DFT results

r2SCAN predicts that Ba$_{3}$Au$_{3}$Ga$_{2}$ (Cmcm, No. 63) has a ħω_p of 2.25 eV, a Fermi-surface rms average of v$_{F}$ of 3.01 ×10⁵ m/s, a ρ$_{0}$ × λ of 32.7 ×10⁻¹⁶ Ω m², an ω$_{p}$,min of 1.79 eV, a largest principal plasma frequency of 2.56 eV and an electrical resistivity times electron mean free path (ρ·λ) for transport along the best axis of 26.5 ×10⁻¹⁶ Ω m².
r2SCAN gives HfTiZn$_{6}$ (P$\bar{6}$m2, No. 187) a ħω_p of 4.03 eV, a Fermi-surface rms average of v$_{F}$ of 4.25 ×10⁵ m/s, a ρ$_{0}$ × λ of 14.6 ×10⁻¹⁶ Ω m², an ω$_{p}$,min of 3.88 eV, a largest principal plasma frequency of 4.11 eV and an electrical resistivity times electron mean free path (ρ·λ) for transport along the best axis of 14.5 ×10⁻¹⁶ Ω m².
r2SCAN gives La6CS5 (C2/m) a ħω_p of 3.86 eV, a Fermi-surface rms average of v$_{F}$ of 5.80 ×10⁵ m/s, a ρ$_{0}$ × λ of 20.2 ×10⁻¹⁶ Ω m², an ω$_{p}$,min of 3.70 eV, a largest principal plasma frequency of 3.94 eV and an electrical resistivity times electron mean free path (ρ·λ) for transport along the best axis of 19.2 ×10⁻¹⁶ Ω m².
r2SCAN gives BaRu$_{4}$Ge$_{4}$ (I4/m, No. 87) a ħω_p of 3.40 eV, a Fermi-surface rms average of v$_{F}$ of 5.15 ×10⁵ m/s, a ρ$_{0}$ × λ of 23.3 ×10⁻¹⁶ Ω m², an ω$_{p}$,min of 3.34 eV, a largest principal plasma frequency of 3.51 eV and an electrical resistivity times electron mean free path (ρ·λ) for transport along the best axis of 21.4 ×10⁻¹⁶ Ω m².
r2SCAN predicts that Yb$_{7}$Al$_{5}$Ge$_{8}$ (C2/m, No. 12) has a ħω_p of 1.37 eV, a Fermi-surface rms average of v$_{F}$ of 1.75 ×10⁵ m/s, a ρ$_{0}$ × λ of 52.2 ×10⁻¹⁶ Ω m², an ω$_{p}$,min of 0.96 eV, a largest principal plasma frequency of 1.89 eV and an electrical resistivity times electron mean free path (ρ·λ) for transport along the best axis of 28.9 ×10⁻¹⁶ Ω m².
r2SCAN+rVV10 predicts that In4I4Br (C2/m) has a ħω_p of 1.80 eV, a Fermi-surface rms average of v$_{F}$ of 3.16 ×10⁵ m/s, a ρ$_{0}$ × λ of 51.1 ×10⁻¹⁶ Ω m², an ω$_{p}$,min of 1.30 eV, a largest principal plasma frequency of 2.23 eV and an electrical resistivity times electron mean free path (ρ·λ) for transport along the best axis of 35.0 ×10⁻¹⁶ Ω m².
r2SCAN predicts that MgZr$_{3}$Ir$_{4}$ (R$\bar{3}$m, No. 166) has a ħω_p of 4.75 eV, a Fermi-surface rms average of v$_{F}$ of 4.38 ×10⁵ m/s, a ρ$_{0}$ × λ of 10.7 ×10⁻¹⁶ Ω m², an ω$_{p}$,min of 4.50 eV, a largest principal plasma frequency of 4.87 eV and an electrical resistivity times electron mean free path (ρ·λ) for transport along the best axis of 10.3 ×10⁻¹⁶ Ω m².
r2SCAN predicts that Ca3PtCu3 (C2/m) has a ħω_p of 3.34 eV, a Fermi-surface rms average of v$_{F}$ of 5.38 ×10⁵ m/s, a ρ$_{0}$ × λ of 25.3 ×10⁻¹⁶ Ω m², an ω$_{p}$,min of 2.83 eV, a largest principal plasma frequency of 3.63 eV and an electrical resistivity times electron mean free path (ρ·λ) for transport along the best axis of 22.0 ×10⁻¹⁶ Ω m².